Calculated properties

r²SCAN predicts that η-AuSn4 (space group Ccce) (-3% uniaxial strain along [100]) has a longest distance from Au to its first shell of neighbours of 2.906 Å and a mean transverse strain of 0.972 %.